DFT results

At the PBEsol level, ZnO in F-43m, cubic shows a computed band gap of 0.58 eV. As measured, it has a band gap of 3.27 eV (zinc blende).
At the r2SCAN level, MgCoGe in P4/nmm, tetragonal shows an electrons per atom (filled shells, Co 3d) of 8.1, a band centre from the Fermi level (filled shells, Co 3d) of -1.95 eV, an electrons per atom (filled shells, Ge 4s) of 1.6, a band centre from the Fermi level (filled shells, Ge 4s) of -9.36 eV, an electrons per atom (filled shells, Ge 4p) of 3.6 and a band centre from the Fermi level (filled shells, Ge 4p) of -3.60 eV.
According to r²SCAN+rVV10, Na2CdUTe4 in P2/m, monoclinic has an electron mass (along a) of 11 m_e, an electron mass (along b) of 21 m_e and an electron mass (normal to the ab plane) of 35 m_e.
According to r2SCAN, Cu7O4(TeO4)2(SO4)2 in P-1, triclinic has a field gradient Vzz (Te) of -46.9 ×10²¹ V/m², a field gradient's asymmetry (Te) of 0.02, a field gradient Vzz (S) of -2.86 ×10²¹ V/m², a field gradient's asymmetry (S) of 0.91, a quadrupole coupling size (S) of 4.80 MHz and a highest NQR line (S) of 2.71 MHz.
At the r²SCAN shifted to the HSE06 gap level, Rb3LuV2O8 in P-3m1, trigonal shows a refractive index at long wavelengths of 1.84, an electronic permittivity of 3.38, a refractive index at 589 nm of 1.88, a birefringence at long wavelengths of 0.044, a birefringence at 589 nm of 0.046 and a Abbe number of 30.
At the HSE06 level, H at an interstitial site in amorphous O-Zr-Al (18.2 at.% Zr and 18.2 at.% Al, balance O) (mean of the individual site values) (remark: this method missed its lab check; a learned potential made the glass; only 1 of 6 sites gave a value) shows a vertical level above valence band (charge 0 to +1) of 0.46 eV, a vertical level below conduction band (charge 0 to +1) of 5.08 eV, a vertical level above valence band (charge 0 to -1) of 4.29 eV and a vertical level below conduction band (charge 0 to -1) of 1.25 eV.
According to r2SCAN, Ba3Ga(BO3)3 in R-3, rhombohedral has an electrons per atom (filled shells, B 2p) of 1.1, a band centre from the valence band top (filled shells, B 2p) of -4.07 eV, an electrons per atom (filled shells, O 2p) of 5.1 and a band centre from the valence band top (filled shells, O 2p) of -2.40 eV.
According to r²SCAN+U+rVV10, C2H9Cl2NNiO4 in P21 has a computed least direct gap of 4.43 eV.
According to r²SCAN+rVV10, BaP in P-62m, hexagonal has an electron density of states mass of 0.50 m_e, an effective density of conduction states at 300 K of 9e+18 per cm³, a distance to the next conduction band of 0.44 eV, a hole mass of 1.9 m_e, a hole density of states mass of 3.7 m_e and an effective density of valence states at 300 K of 1.8e+20 per cm³.
According to r2SCAN, Sr2Pd6P3 in P-62m, hexagonal has a states at the Fermi level per eV per atom of its element (Sr 4d) of 0.15, a states at the Fermi level per eV per atom of its element (Pd 4d) of 0.18 and a states at the Fermi level per eV per atom of its element (P 3p) of 0.24.
At the r2SCAN level, a random solid solution of InxRh1−xN (x = 0.875) in P63mc, hexagonal shows a mean nearest neighbour distances (In–N) of 2.17 Å and a mean nearest neighbour distances (Rh–N) of 2.03 Å.
According to HSE06, a Bi-on-Ca antisite defect in CaBi2O4 in C2/m, monoclinic has a transition level above valence band (+3/+1) of 1.11 eV and a transition level below conduction band (+3/+1) of 1.81 eV.
According to r²SCAN+rVV10 with HSE06 band edges, a Sr-on-Ra antisite defect in Ra2SrSe3 in P-3m1, trigonal (at the chemical potential limit most favorable to the defect) has a formation energy with Fermi level in mid gap of 0.14 eV.
At the r2SCAN level, La2RhAu3 in Pmm2, orthorhombic shows an electrons per atom (filled shells, La 5d) of 2.1, a band centre from the Fermi level (filled shells, La 5d) of -2.79 eV, an electrons per atom (filled shells, La 4f) of 0.2, a band centre from the Fermi level (filled shells, La 4f) of -2.32 eV, an electrons per atom (filled shells, Rh 4d) of 8.4 and a band centre from the Fermi level (filled shells, Rh 4d) of -2.00 eV.
At the r²SCAN+rVV10 level, Sr4BiSbO in Cmcm, orthorhombic shows an elastic constant (C44) of 25.9 GPa, an elastic constant (C55) of 36.1 GPa and an elastic constant (C66) of 26.1 GPa.
At the r2SCAN level, DyNi4Si in Cmmm, orthorhombic shows a mean Bader basin volume (Dy) of 14.9 Å³, a mean Bader basin volume (Ni) of 12.8 Å³ and a mean Bader basin volume (Si) of 13.1 Å³.